Simulation summary

According to PBEsol+DMFT, PtPd2In (P4/mmm) has a maximum dynamically screened moment of a d shell in the paramagnetic state of 0.035 Bohr magnetons, an instantaneous d-shell moment (maximum over sites) of 0.714 Bohr magnetons and a ratio of the quasiparticle effective mass to the band mass of 1.034.